Simulation summary

Compound	Symmetry	System	Functional	Remark	Result
hexagonal Cs3AuO(10-10) surface	P6_3/mmc	20.1 Å thick film	hybrid DFT (HSE06)	-	surface ionization potential 3.55 eV
YTi2TaO8	I-4m2	-	PET-OMat-S+D3(BJ) (machine-learned potential)	-	min. optical phonon freq. at Γ (imag. as negative) 112.6 cm^-1; mean κ_lat (T = 300 K) 3.180 W m-1 K-1; lattice thermal conductivity perpendicular to the c axis at 300 K 2.860 W m-1 K-1; phonon thermal conductivity along the c-axis at 300 K 3.820 W m-1 K-1; Tr(κL)/3 at 300 K with zero isotopic mass variance 3.182 W m-1 K-1
monoclinic ordered In0.5Ga1.5O3	Cm	-	DFT (r2SCAN)	signs depend on the cell's orientation	piezoelectric charge coefficient d31 1.8 pC/N; piezoelectric charge coefficient d32 4.8 pC/N; piezoelectric charge coefficient d33 2.9 pC/N; piezoelectric charge coefficient d35 -11.1 pC/N
SmCdGa	P-62m	-	DFT (r2SCAN)	-	partial DOS of Sm 5d states at EF per eV and Sm atom 0.25; partial DOS of Cd 4d states at EF per eV and Cd atom 0.003; partial DOS of Ga 4s states at EF per eV and Ga atom 0.002; partial DOS of Ga 4p states at EF per eV and Ga atom 0.086
tetragonal TlCrBrCl2	P4/mmm	-	r2SCAN+U+rVV10	-	imaginary part of the dielectric constant due to interband transitions at 0.5 eV 4.9; imaginary part of the dielectric constant due to interband transitions at 0.75 eV 4.1; imaginary part of the dielectric constant due to interband transitions at 1 eV 5.6; imaginary part of the dielectric constant due to interband transitions at 1.25 eV 1.8; imaginary part of the dielectric constant due to interband transitions at 1.5 eV 0.51; imaginary part of the dielectric constant due to interband transitions at 2 eV 0.13
trigonal CsFeS2O8	P-3	nitrogen substituting for oxygen (2-fold site), 12.5% N substitution	DFT (LDA)	not the ground state	total magnetic moment per cell 4 μ_B; largest atomic spin magnetic moment 3.377 μ_B
GeRuS	Pmn21	-	DFT (r2SCAN)	-	Frohlich constant for electrons 0.373; e⁻ polaron binding energy 11 meV; polaron-renormalized electron effective mass 0.78 m₀; hole Fröhlich parameter αh 0.467; hole polaron binding energy 14 meV; polaronic hole mass 1.2 m₀
monoclinic BaCo2Si2O7	C2/c	T = 300 K	r2SCAN+U	-	lattice contribution to the thermal conductivity along a within one grain of size 100 nm 1.1 W m-1 K-1; b-axis lattice thermal conductivity of a single 100 nm grain 1.5 W m-1 K-1; κL ∥ c (within one 100 nm grain) 1.5 W m-1 K-1
orthorhombic Mg2Cu2Au3	Cmmm	-	DFT (r2SCAN)	-	absolute value of eQV_zz/h at the copper nucleus 9.60 MHz; highest ν_NQR(Cu) 4.89 MHz
spinel Co3Se4	Fd-3m	-	r2SCAN shifted to the HSE06 gap	-	RI (long-wavelength limit) 4.08; electronic part of the relative permittivity (εel) 16.7; n(589 nm) 3.93; photon energy at which the direct absorption coefficient reaches 1 μm⁻¹ 1.81 eV; calculated energy difference ΔE (absorption onset minus band gap) 0.62 eV; photon energy at which the direct absorption coefficient reaches 10 μm⁻¹ 1.85 eV
monoclinic Cu5Sn	C2/m	-	DFT (r2SCAN)	-	imaginary part of the dielectric constant due to interband transitions at 0.5 eV 49; imaginary part of the dielectric constant due to interband transitions at 0.75 eV 33; imaginary part of the dielectric constant due to interband transitions at 1 eV 19; imaginary part of the dielectric constant due to interband transitions at 1.25 eV 11; imaginary part of the dielectric constant due to interband transitions at 1.5 eV 6.8; imaginary part of the dielectric constant due to interband transitions at 2 eV 10
monoclinic FeC2N2S2	C2/m	uniaxial [100] strain of +1.5%, laterally clamped	DFT (LDA)	not the ground state	magnetic moment 0.57 μB per atom